Computed values

PBE run on fcc Mo finished: conventional cell volume (4 atoms) = 64.03 Å³
PBEsol+D3 run on As2Te3 (C2/m) finished: volume of the conventional unit cell = 549.7 Å³, number of formula units Z = 4
HSE06 run on Hf2NbZn (P4/mmm) finished: unit cell volume (Z = 1) = 77.57 Å³
PBEsol run on Zn2Cd3HgO6 (P1) finished: unit cell volume = 176.0 Å³, number of atoms in the cell = 12
EAM (force field) run on body-centered cubic Au finished: unit cell volume = 33.44 Å³, number of atoms in the cell = 2
PET-OMat-S (machine-learned potential) run on RuCoIrSi6 (P3m1) finished: cell volume V = 131.4 Å³, number of formula units Z = 1
r2SCAN run on SrCa5O6 (C2/m) finished: unit-cell volume = 344.4 Å³, number of atoms in the cell = 24, volume per atom = 14.35 Å³
MACE-MPA-0 (machine-learned potential) run on MgSc2HfO6 (R-3) finished: unit cell volume (hexagonal axes) = 374.2 Å³, number of formula units Z = 3
optB88-vdW run on L12 LuPt3 (Pm-3m) finished: unit cell volume (Z = 1) = 68.01 Å³
Stillinger-Weber (force field) run on ordered Cd0.25Zn0.75S (Cm) finished: unit cell volume (16 atoms) = 337.0 Å³, volume per atom = 21.06 Å³
HISS run on Au2Zn (Cmc21) finished: unit-cell volume (12 atoms) = 202.2 Å³
r2SCAN run on Y4Th3O12 (P1) finished: unit cell volume (Z = 1) = 288.2 Å³